DFT results

Task: estimate the HSE06 with spin–orbit coupling result for conduction electrons in scheelite-type strontium tungstate.
Answer: highest power factor over relaxation time (300 K) 9.5 ×10¹⁰ W/(m K² s), highest power factor over relaxation time (600 K) 19 ×10¹⁰ W/(m K² s) and highest power factor over relaxation time (900 K) 21 ×10¹⁰ W/(m K² s)